DFT results

| crystal | symmetry | method | result |
|---|---|---|---|
| ZnNiSnO4 | Imma | r2SCAN+U | E_above_hull 7 meV/atom; theoretical density 6.39 g cm⁻³; ΔE<sub>f</sub> with SOC -1.693 eV atom⁻¹ |
| Sc3Rh3GeAs2 | P-62m | r2SCAN meta-GGA | volume-specific absorption cross-section σ<sub>abs</sub>/V of a small sphere in H₂O (400–700 nm) 12 μm²/μm³; volume-specific absorption cross-section σ<sub>abs</sub>/V of a small sphere in H₂O (700–1350 nm) 5.8 μm²/μm³ |